Simulation summary

crystal	symmetry	functional	remark	result
Mg3Ag4In	No. 123	DFT (r2SCAN)	metallic, and in good metals electrons carry most of the heat	bulk over shear modulus 2.37; longitudinal sound speed 4.10 km/s; transverse sound speed 2.13 km/s; mean sound speed 2.38 km/s; Debye temperature 269 K; minimum lattice thermal conductivity 0.67 W/(m K)
crystalline Hf3Mo on amorphous Al2O3	-	DFT (r2SCAN)	a learned potential made the glass	work function of the parted electrode 4.035 eV; unrelaxed work of separation 3.884 J/m²
La3AuGa3Ge2	No. 189	DFT (r2SCAN)	-	interband ε2 (3 eV) 19; interband ε2 (5 eV) 6.5
HfMnRhFe	No. 216	DFT (LDA)	-	density of states within about 0.2 eV of the Fermi level 0.799 states/eV per atom; mean Fermi velocity 2.205 10⁵ m/s; spin polarisation near the Fermi level 32.62 %; largest spin moment on one atom 3.163 μB
Y3Ag4Ga2	No. 12	DFT (r2SCAN)	-	resistivity times mean free path along worst axis 19.1 ×10⁻¹⁶ Ω m²
CaCoSi3	No. 107	DFT (r2SCAN)	-	unscreened plasma energy of free electrons 4.02 eV; least unscreened plasma energy over polarisations 3.75 eV; lowest plasmon 17.20 eV; plasmonic quality −ε1/ε2 at 633 nm 0.03; sunlight absorbed by an opaque piece 42 %; daylight through a 10 nm film 25 %
BaPd2P	I41/amd	r²SCAN+rVV10	-	formation energy -0.82 eV per atom
InAlCrF6	No. 5	r²SCAN+U	-	Curie Weiss temperature 0.66 K